First-principles data

At the r²SCAN + SOC level, electrons in ZrSe2S (space group P21/m) (remark: The undoped crystal's own electrons and holes change the coefficient by 10 μV/K or more up to 10¹⁹ per cm³ at 900 K, and the second set's often at heavier doping and lower temperature too. Those values hang on the gap, and on giving electrons and holes the same relaxation time. r2SCAN usually makes a gap too narrow. HSE06 gives these bands a gap of 1.25 eV) shows a 300 K Seebeck coefficient when doped to 1e+18 carriers per cubic centimeter of -539 μV/K, a 300 K Seebeck coefficient when doped to 1e+19 carriers per cubic centimeter of -343 μV/K, a 300 K Seebeck coefficient when doped to 1e+20 carriers per cubic centimeter of -161 μV/K and a 300 K Seebeck coefficient when doped to 1e+21 carriers per cubic centimeter of -50 μV/K. At the r2SCAN meta-GGA level, Ti4Au3Al2 (space group C2/m, monoclinic) shows a slope of ln(magnetic moment) vs. ln(volume) of 4.52 and a B of 125 GPa. At the r²SCAN+rVV10 level, Pm-3m YMg(100) on P4/nmm BiOI(001) (remark: this method failed a lab check: work of separation) shows a work of separation of 1.44 J/m². At the r2SCAN meta-GGA level, the (112) LaMgNiSn2 surface (space group P4/nmm, tetragonal) (Ni-terminated, with Sn beneath) shows an E_surf of 0.93 J/m². At the r²SCAN+U level, BaCeTi2O5 (space group P4/mmm, tetragonal) shows a density of states at the Fermi energy of 0.28 per eV per atom. At the r2SCAN meta-GGA level, LiBaIrF6 (space group P312) shows a hole effective mass along c of 33 mₑ. At the HSE06 hybrid DFT level, interstitial chlorine diffusion in rutile SnO2 (-1 charge state) shows an E_mig along [0 0 1] of 0.16 eV. At the r²SCAN + SOC level, holes in BaGaH5 (space group P21) shows a maximum S²σ/τ at 300 K of 3.8 ×10¹⁰ W/(m K² s), a maximum S²σ/τ at 600 K of 9.6 ×10¹⁰ W/(m K² s) and a maximum S²σ/τ at 900 K of 14 ×10¹⁰ W/(m K² s).